Calculated properties

tetragonal Sr2CuO2Br2 (I4/mmm) by r2SCAN+rVV10 => cell volume (14 atoms) 271.9 Å³, volume per atom 19.42 Å³